Computed values

cubic ScAl3 (110) on tetragonal ZnSiAs2 (101) / r²SCAN+rVV10 with HSE06 band edges (remark: this method failed a lab check: a barrier's change between two metals on one substrate) / electron barrier 0.86 eV / hole barrier 0.84 eV
CaPb3/CdS (000-1) interface / r²SCAN with HSE06 band edges (remark: this method failed its lab check) / electron barrier -0.53 eV / hole barrier 2.70 eV
Hf/H-terminated diamond (100) interface / r²SCAN with HSE06 band edges (remark: this method failed its lab check) / electron barrier 4.28 eV / hole barrier 1.02 eV
Fm-3m Pd(100) on I4/mmm Ba2ZrS4(001) / r²SCAN+rVV10 with HSE06 band edges (remark: this method failed a lab check: a barrier's change between two metals on one substrate) / electron barrier -0.266 eV / hole barrier 1.63 eV
C49-TiSi2/N-terminated diamond (111) interface / r²SCAN with HSE06 band edges (remark: this method failed its lab check) / electron barrier 1.91 eV / hole barrier 3.39 eV
Mo5Si3/Si (111) interface, with interfacial Er / r²SCAN with HSE06 band edges (remark: this method failed its lab check; 4f levels left out) / electron barrier 0.20 eV / hole barrier 0.92 eV
tetragonal CuMnAs (001) on rhombohedral BaTiF6 (10-10) / r²SCAN+rVV10 with HSE06 band edges (remark: this method failed a lab check: a barrier's change between two metals on one substrate) / electron barrier 0.62 eV / hole barrier 6.02 eV
fcc Al (111) on tetragonal TlInTe2 (110), fit 2 / r²SCAN+rVV10 with HSE06 band edges (remark: this method failed a lab check: a barrier's change between two metals on one substrate) / electron barrier 0.297 eV / hole barrier 0.615 eV